Computed values

Q: What does r²SCAN give for Mn12Sm2P7 (P-6, #174)?
A: The largest spin moment within a sphere without 4f moments is 3.78 μB.

Q: What does r²SCAN+U give for CrSmTeO6 (P-31c, #163)?
A: The largest spin moment within a sphere without 4f moments is 2.43 μB.